First-principles data

Ga7Sn [I4/mmm] by DFT (r2SCAN) => formation energy relative to the convex hull 170 meV per atom, cohesive energy of the solid 2.72 eV/atom, N(E_F) 0.37 per eV per atom, bare Sommerfeld coefficient 7.04 mJ/(mol K²), theoretical density 6.53 g/cm^3, energy of formation including the spin-orbit interaction 0.171 eV/atom
monoclinic Y3Sc2 [C2/c] by DFT (r2SCAN) => formation energy relative to the convex hull 39 meV per atom, cohesive energy of the solid 4.04 eV/atom, N(E_F) 0.94 per eV per atom, bare Sommerfeld coefficient 11.10 mJ/(mol K²), theoretical density 3.93 g/cm^3
orthorhombic Sc3Bi2Se [Fddd] by DFT (r2SCAN) => formation energy relative to the convex hull 47 meV per atom, cohesive energy of the solid 4.33 eV/atom, N(E_F) 0.44 per eV per atom, bare Sommerfeld coefficient 6.24 mJ/(mol K²), theoretical density 7.05 g/cm^3, energy of formation including the spin-orbit interaction -1.116 eV/atom
monoclinic NiZr2Te4 [Cm] by r2SCAN+rVV10 => formation energy relative to the convex hull 26 meV per atom, cohesive energy of the solid 4.73 eV/atom, N(E_F) 0.14 per eV per atom, bare Sommerfeld coefficient 2.24 mJ/(mol K²), theoretical density 6.85 g/cm^3, energy of formation including the spin-orbit interaction -0.882 eV/atom
hexagonal Hf3Zr3GaBi2 [P-62m] by DFT (r2SCAN) => formation energy relative to the convex hull 0.0 meV per atom, cohesive energy of the solid 5.32 eV/atom, N(E_F) 0.32 per eV per atom, bare Sommerfeld coefficient 6.75 mJ/(mol K²), theoretical density 10.7 g/cm^3, energy of formation including the spin-orbit interaction -0.460 eV/atom
orthorhombic Y5P4Te [Immm] by DFT (r2SCAN) => formation energy relative to the convex hull 35 meV per atom, cohesive energy of the solid 5.47 eV/atom, N(E_F) 0.19 per eV per atom, bare Sommerfeld coefficient 4.4 mJ/(mol K²), theoretical density 4.79 g/cm^3, energy of formation including the spin-orbit interaction -1.827 eV/atom
tetragonal CaY4In5 [P4/mmm] by DFT (r2SCAN) => formation energy relative to the convex hull 17 meV per atom, cohesive energy of the solid 3.65 eV/atom, N(E_F) 0.55 per eV per atom, bare Sommerfeld coefficient 13.0 mJ/(mol K²), theoretical density 6.00 g/cm^3
ScCu2Ga [P63/mmc] by DFT (r2SCAN) => formation energy relative to the convex hull 18 meV per atom, cohesive energy of the solid 4.07 eV/atom, N(E_F) 0.53 per eV per atom, bare Sommerfeld coefficient 5.04 mJ/(mol K²), theoretical density 6.65 g/cm^3
tetragonal La2Ni3AlGe4 [P-4m2] by DFT (r2SCAN) => formation energy relative to the convex hull 71 meV per atom, cohesive energy of the solid 4.80 eV/atom, N(E_F) 0.42 per eV per atom, bare Sommerfeld coefficient 10.0 mJ/(mol K²), theoretical density 7.25 g/cm^3
InSnTe3 [C2/m] by r2SCAN+rVV10 => formation energy relative to the convex hull 74 meV per atom, cohesive energy of the solid 2.98 eV/atom, N(E_F) 0.27 per eV per atom, bare Sommerfeld coefficient 3.20 mJ/(mol K²), theoretical density 6.29 g/cm^3, energy of formation including the spin-orbit interaction -0.253 eV/atom
trigonal MnTe2 [P-3m1] by r2SCAN+rVV10 => formation energy relative to the convex hull 0.0 meV per atom, cohesive energy of the solid 3.23 eV/atom, N(E_F) 0.41 per eV per atom, bare Sommerfeld coefficient 2.91 mJ/(mol K²), theoretical density 6.52 g/cm^3, energy of formation including the spin-orbit interaction -0.414 eV/atom; vs lab value: MnTe2 (Pa-3): density = 6.15 g/cm³ (from lattice constant), formation enthalpy = -30 kcal/mol (298 K)
monoclinic La6Ge2SiTe3 [C2/m] by r2SCAN+rVV10 => formation energy relative to the convex hull 15 meV per atom, cohesive energy of the solid 5.27 eV/atom, N(E_F) 0.09 per eV per atom, bare Sommerfeld coefficient 2.6 mJ/(mol K²), theoretical density 5.91 g/cm^3, energy of formation including the spin-orbit interaction -1.448 eV/atom
monoclinic Sr5Ca3Mn7FeO24 [Cm] by r2SCAN+U => formation energy relative to the convex hull 43 meV per atom, N(E_F) 0.06 per eV per atom, bare Sommerfeld coefficient 5.2 mJ/(mol K²), theoretical density 5.31 g/cm^3
orthorhombic RbPdNp2S4 [Cmcm] by DFT (r2SCAN) => formation energy relative to the convex hull 7 meV per atom, cohesive energy of the solid 4.90 eV/atom, N(E_F) 0.21 per eV per atom, bare Sommerfeld coefficient 3.92 mJ/(mol K²), theoretical density 6.67 g/cm^3, energy of formation including the spin-orbit interaction -1.686 eV/atom
ScZrIn2 [Pmmm] by DFT (r2SCAN) => formation energy relative to the convex hull 11 meV per atom, cohesive energy of the solid 4.11 eV/atom, N(E_F) 0.51 per eV per atom, bare Sommerfeld coefficient 4.80 mJ/(mol K²), theoretical density 6.87 g/cm^3
Zr3TiTe20 [Amm2] by r2SCAN+rVV10 => formation energy relative to the convex hull 4 meV per atom, cohesive energy of the solid 3.57 eV/atom, N(E_F) 0.03 per eV per atom, bare Sommerfeld coefficient 1.7 mJ/(mol K²), theoretical density 5.94 g/cm^3, energy of formation including the spin-orbit interaction -0.524 eV/atom